We ran r2SCAN+rVV10 on C22H32F12N8P2Pd (P-1) and found that its E_above_hull is 193 meV atom⁻¹, its cohesion energy is 4.57 eV per atom and its ρ is 1.93 g/cm^3. When Sr6RhAu (C2/m) is calculated with r2SCAN+rVV10, the E_above_hull is 16 meV atom⁻¹, the cohesion energy is 2.95 eV per atom, the ρ is 4.00 g/cm^3 and the formation enthalpy with spin-orbit coupling is -0.283 eV per atom. We ran r2SCAN on NiInIO6 (P42nm) and found that its E_above_hull is 2 meV atom⁻¹, its cohesion energy is 3.76 eV per atom, its ρ is 6.36 g/cm^3 and its formation enthalpy with spin-orbit coupling is -0.931 eV per atom. When CsC10 (Im-3) is calculated with r2SCAN, the E_above_hull is 249 meV atom⁻¹, the cohesion energy is 6.80 eV per atom and the ρ is 3.02 g/cm^3. Experimentally, CsC10 (Im-3) has a density of 3.08 g/cm³ (bcc, powder, X-ray Rietveld refinement). We ran r2SCAN on SrErF5 (C2/c) (remark: 4f levels left out) and found that its E_above_hull is 12 meV atom⁻¹ and its ρ is 6.25 g/cm^3. We ran r2SCAN on ThRu4Sb12 (Im-3) and found that its E_above_hull is 0.0 meV atom⁻¹, its cohesion energy is 4.00 eV per atom, its ρ is 8.61 g/cm^3 and its formation enthalpy with spin-orbit coupling is -0.370 eV per atom. When Cs3AcU2Se6 (C2/m) is calculated with r2SCAN+rVV10, the E_above_hull is 7 meV atom⁻¹, the cohesion energy is 4.64 eV per atom and the ρ is 6.14 g/cm^3. When Na2TbInCl6 (R3) is calculated with r2SCAN+rVV10 (remark: 4f levels left out), the E_above_hull is 38 meV atom⁻¹ and the ρ is 3.21 g/cm^3. We ran r2SCAN on NaBaPdH3 (P63/mmc) and found that its E_above_hull is 0.0 meV atom⁻¹, its cohesion energy is 2.88 eV per atom and its ρ is 4.64 g/cm^3. We ran r2SCAN+rVV10 on C2H12O4S (P21/c) and found that its E_above_hull is 80 meV atom⁻¹, its cohesion energy is 3.71 eV per atom and its ρ is 1.37 g/cm^3. We ran r2SCAN+rVV10 on BaPtS6 (P-1) and found that its E_above_hull is 171 meV atom⁻¹, its cohesion energy is 4.01 eV per atom, its ρ is 3.74 g/cm^3 and its formation enthalpy with spin-orbit coupling is -0.648 eV per atom. We ran r2SCAN on PuIrH3 (P-1) and found that its E_above_hull is 0.0 meV atom⁻¹, its cohesion energy is 4.03 eV per atom, its ρ is 13.45 g/cm^3 and its formation enthalpy with spin-orbit coupling is -0.546 eV per atom. We ran r2SCAN+U on Li2Mn3AlO8 (C2/m) and found that its E_above_hull is 1 meV atom⁻¹ and its ρ is 4.08 g/cm^3. We ran r2SCAN on LiIn(SeO4)2 (C2/m) and found that its E_above_hull is 5 meV atom⁻¹, its cohesion energy is 3.83 eV per atom and its ρ is 4.37 g/cm^3. When CaY2Se4 (Imma) is calculated with r2SCAN+rVV10, the E_above_hull is 18 meV atom⁻¹, the cohesion energy is 5.32 eV per atom and the ρ is 4.54 g/cm^3. Experimentally, CaY2Se4 (Yb3Se4 type) has a density of 4.47 g/cm³ (X-ray). When Cs3TiCl6 (C2/c) is calculated with r2SCAN+U+rVV10, the E_above_hull is 0.0 meV atom⁻¹ and the ρ is 3.41 g/cm^3. We ran r2SCAN+rVV10 on BaAcAlS4 (P21/m) and found that its E_above_hull is 0.0 meV atom⁻¹, its cohesion energy is 5.32 eV per atom, its ρ is 4.65 g/cm^3 and its formation enthalpy with spin-orbit coupling is -2.155 eV per atom. We ran r2SCAN+rVV10 on NH4SnBr3 (R3) and found that its E_above_hull is 33 meV atom⁻¹, its cohesion energy is 3.09 eV per atom, its ρ is 3.17 g/cm^3 and its formation enthalpy with spin-orbit coupling is -0.640 eV per atom. When Tl2Cu2TeO6 (C2/m) is calculated with r2SCAN, the E_above_hull is 54 meV atom⁻¹, the cohesion energy is 3.71 eV per atom, the ρ is 7.56 g/cm^3 and the formation enthalpy with spin-orbit coupling is -0.833 eV per atom. When Eu3(BO3)2F3 (C2/c) is calculated with r2SCAN, the E_above_hull is 31 meV atom⁻¹, the cohesion energy is 6.03 eV per atom and the ρ is 6.32 g/cm^3. We ran r2SCAN+rVV10 on SrTh2Se5 (P21/c) and found that its E_above_hull is 0.0 meV atom⁻¹, its cohesion energy is 5.67 eV per atom, its ρ is 7.23 g/cm^3 and its formation enthalpy with spin-orbit coupling is -2.148 eV per atom. When MnTe6O13 (R-3) is calculated with r2SCAN+U, the E_above_hull is 0.0 meV atom⁻¹, the ρ is 5.77 g/cm^3 and the formation enthalpy with spin-orbit coupling is -1.253 eV per atom. We ran r2SCAN+U on beta-MnB4O7 and found that its E_above_hull is 31 meV atom⁻¹ and its ρ is 3.71 g/cm^3. When NaLa3GeS7 (P63) is calculated with r2SCAN, the E_above_hull is 0.0 meV atom⁻¹, the cohesion energy is 5.02 eV per atom and the ρ is 4.38 g/cm^3. We ran r2SCAN+rVV10 on KLiScBr5 (C2/c) and found that its E_above_hull is 38 meV atom⁻¹, its cohesion energy is 3.65 eV per atom and its ρ is 3.35 g/cm^3. We ran r2SCAN+rVV10 on C19H15FO2 (P-1) and found that its E_above_hull is 177 meV atom⁻¹, its cohesion energy is 5.26 eV per atom and its ρ is 1.40 g/cm^3. We ran r2SCAN on NaYSi2O6 (P21/c) and found that its E_above_hull is 5 meV atom⁻¹, its cohesion energy is 6.32 eV per atom and its ρ is 3.30 g/cm^3. We ran r2SCAN+rVV10 on P4S3I2 (P-1) and found that its E_above_hull is 0.0 meV atom⁻¹, its cohesion energy is 3.08 eV per atom, its ρ is 3.02 g/cm^3 and its formation enthalpy with spin-orbit coupling is -0.150 eV per atom. We ran r2SCAN on kesterite Ag2ZnGeS4 (I-4) and found that its E_above_hull is 0.0 meV atom⁻¹, its cohesion energy is 3.35 eV per atom and its ρ is 4.66 g/cm^3. In the lab, Ag2ZnGeS4 (tetragonal) shows a density of 4.6799 g/cm³ (calculated from X-ray lattice parameters). When NaAuS2 (P21/c) is calculated with r2SCAN, the E_above_hull is 0.0 meV atom⁻¹, the cohesion energy is 3.23 eV per atom, the ρ is 5.53 g/cm^3 and the formation enthalpy with spin-orbit coupling is -0.640 eV per atom. We ran r2SCAN+rVV10 on Ir(SH)S (R3m) and found that its E_above_hull is 52 meV atom⁻¹, its cohesion energy is 4.37 eV per atom, its ρ is 6.54 g/cm^3 and its formation enthalpy with spin-orbit coupling is -0.347 eV per atom. When ZrMo6S8 (R-3) is calculated with r2SCAN, the E_above_hull is 16 meV atom⁻¹, the cohesion energy is 5.14 eV per atom and the ρ is 5.85 g/cm^3.